PBEsol+DMFT gives RuCo4AlSi4 in Amm2, No. 38 a Sommerfeld coefficient of 36.88 mJ/(mol K²).
PBEsol+DMFT gives Sc3Ru3Ge2Si in P-62m, No. 189 a Sommerfeld coefficient of 6.921 mJ/(mol K²).
PBEsol+DMFT gives a La3Co2Ni4(010) slab in C2/m, No. 12 (t_film = 4.0 Å) a Sommerfeld coefficient of 116.10 mJ/(mol K²).
PBEsol+DMFT gives CrAg3S4 in P-43m, No. 215 a Sommerfeld coefficient of 52.384 mJ/(mol K²).
PBEsol+DMFT predicts that Na2CuSbS4 in Amm2, No. 38 (-1.5% (001) biaxial strain) has a Sommerfeld coefficient of 7.816 mJ/(mol K²).
PBEsol+DMFT gives W2V2CN3 in Pm, No. 6 (keeping the Nb2V2CN3 lattice) a Sommerfeld coefficient of 12.448 mJ/(mol K²).
PBEsol+DMFT gives Ta2HfVC3 in Cm, No. 8 a Sommerfeld coefficient of 8.316 mJ/(mol K²).
PBEsol+DMFT predicts that anti-CdI2-type Ti2O in P-3m1 has a Sommerfeld coefficient of 2.943 mJ/(mol K²).
PBEsol+DMFT gives Ca2Ni2O5 in P4/mmm, No. 123 (+1.2% (110) biaxial strain) a Sommerfeld coefficient of 23.985 mJ/(mol K²).
PBEsol+DMFT predicts that Co2SiGe2 in P-3m1, No. 164 has a Sommerfeld coefficient of 6.705 mJ/(mol K²).
PBEsol+DMFT gives chromium(III) nitride (CrN) in P63mc, No. 186 (keeping the MoN lattice) a Sommerfeld coefficient of 10.770 mJ/(mol K²).
PBEsol+DMFT predicts that a (10-11)-oriented slab of Ti3In2 (roughly 8 Å in thickness, a {411} face of the cubic parent, outermost indium substituted with cadmium) has a Sommerfeld coefficient of 34.855 mJ/(mol K²).
PBEsol+DMFT gives Ca2RuIrGaSi in Pmm2, No. 25 (strained +6.75% in shear between [010] and [100]) a Sommerfeld coefficient of 4.056 mJ/(mol K²).
PBEsol+DMFT predicts that TiWSi2C4 in P3m1, No. 156 has a Sommerfeld coefficient of 7.072 mJ/(mol K²).
PBEsol+DMFT gives LaCoSi in P4/nmm a Sommerfeld coefficient of 10.251 mJ/(mol K²).
PBEsol+DMFT predicts that RhCo3Ni2Pt6 in I4/mmm has a Sommerfeld coefficient of 167.0 mJ/(mol K²).
PBEsol+DMFT predicts that TiNiAl3 in Cmcm, No. 63 has a Sommerfeld coefficient of 10.050 mJ/(mol K²).
PBEsol+DMFT predicts that NbMo3Se7Te in P3m1 (+1% biaxial strain in the (0001) plane) has a Sommerfeld coefficient of 8.44 mJ/(mol K²).
PBEsol+DMFT gives Sc3Pd2Mg in P4/mmm a Sommerfeld coefficient of 9.198 mJ/(mol K²).
PBEsol+DMFT predicts that NiTeO in P4/nmm, No. 129 has a Sommerfeld coefficient of 7.029 mJ/(mol K²).
PBEsol+DMFT gives TiV3C2N2 in P-6m2, No. 187 a Sommerfeld coefficient of 33.704 mJ/(mol K²).
PBEsol+DMFT predicts that NbIr4Al5 in P4/mmm has a Sommerfeld coefficient of 6.08 mJ/(mol K²).
PBEsol+DMFT gives V3NbAl2N2 in P3m1 (-3% biaxial strain in the (11-20) plane) a Sommerfeld coefficient of 12.960 mJ/(mol K²).
PBEsol+DMFT gives SiPd2 in I4/mmm (+3.38% shear strain between [100] and [001]) a Sommerfeld coefficient of 2.064 mJ/(mol K²). Measurements on unstrained SiPd2 (P-62m) find a Sommerfeld coefficient of 1.659 mJ/(mol K²) (low-temperature specific heat).